First-principles data

ilmenite-type MgSnO3 | PET-OMat-S (machine-learned potential) | unit cell volume (hexagonal axes, Z = 6): 352.0 Å³
ScPt2Si2 in C2/m | MACE-MPA-0 (machine-learned potential) | volume of the unit cell: 167.9 Å³ | number of formula units Z: 2 | volume per atom: 16.79 Å³
Li4BaP2 in R-3m, #166 | PET-OMAD-S (machine-learned potential) | unit-cell volume (hexagonal axes, 21 atoms): 391.6 Å³
Al3BP4 in R3m, #160 | HSE06 | unit cell volume (hexagonal axes): 438.1 Å³ | number of atoms in the cell: 24
ScAlO3 in R3c | vdW-DF-C09 | unit cell volume (hexagonal axes): 294.0 Å³ | number of formula units Z: 6
CaPdSe2O6 in C2/c, #15 | r2SCAN | volume of the unit cell: 589.8 Å³ | number of atoms in the cell: 40
SnReSe4 in P2/m, #10 | rev-vdW-DF2 (remark: doubtful: the run may have ended in a false, metastable or unconverged electronic or spin state) | volume of the unit cell: 139.3 Å³ | number of atoms in the cell: 6
ZrCoH2 in Cmmm, #65 | PBE | unit-cell volume: 140.8 Å³ | number of atoms in the cell: 16
Ga2AlN3 in P3m1, #156 | CHGNet 0.3.0 (machine-learned potential) | volume of the conventional unit cell: 68.02 Å³ | number of atoms in the cell: 6
Rb2LiGaF6 in Fm-3m, #225 | r2SCAN | conventional cell volume (40 atoms): 540.4 Å³ | volume per atom: 13.51 Å³
LiCuGa2Te4 in I-4, #82 | LDA | unit cell volume: 429.2 Å³ | number of formula units Z: 2 | volume per atom: 26.82 Å³
Zr3Ni4Sb4 in I-42m, #121 | PBE | conventional cell volume: 450.6 Å³ | number of atoms in the cell: 22
IrS2 in P4_2/mnm, #136 | SCAN | cell volume V (Z = 2): 103.1 Å³
LuScAs2O8 in I-4m2, #119 | r2SCAN+SOC | cell volume (24 atoms): 289.6 Å³
Sc2TiSiO7 in Cm | rigid-ion Morse (force field) | unit cell volume (Z = 2): 274.6 Å³
2H-PbI2 | PBEsol+D3(BJ) | cell volume: 115.1 Å³ | number of formula units Z: 1
Na2ScCoF7 in C2/m | PBE+U | cell volume V (Z = 4): 613.8 Å³
InPt2 in Fd-3m, #227 | PET-OMAD-S (machine-learned potential) | unit cell volume: 422.5 Å³ | number of atoms in the cell: 24
CrSeO4 in C2/c, #15 | SevenNet-l3i5 (machine-learned potential) | unit-cell volume: 400.8 Å³ | number of atoms in the cell: 24 | volume per atom: 16.70 Å³
ZrNbTi2V2Ru2 in P-4m2, #115 | r2SCAN | unit cell volume: 127.8 Å³ | number of atoms in the cell: 8
AlIrSe3 in R3m | r2SCAN+rVV10 | volume of the unit cell (hexagonal axes, Z = 3): 329.7 Å³
TiGe3Te8 in P2 | MACE-MPA-0 (machine-learned potential) | conventional cell volume: 358.0 Å³ | number of atoms in the cell: 12
Mg2PtSn in P4/mmm, #123 | PBEsol | conventional cell volume (Z = 1): 76.16 Å³ | volume per atom: 19.04 Å³
CsZn2I5 in C2, #5 | PET-OMat-S (machine-learned potential) | conventional cell volume: 740.5 Å³ | number of atoms in the cell: 16